| Compound | expt. | Theory | Refractive index anisotropy (Δn) | Optical index n |
|---|---|---|---|---|
| tetragonal gamma-LiAlO2 | refractive index = 1.6014 (γ, single crystal, at 633 nm, along c) | r²SCAN, of the electrons alone, at long wavelengths | 0.018 | 1.617 |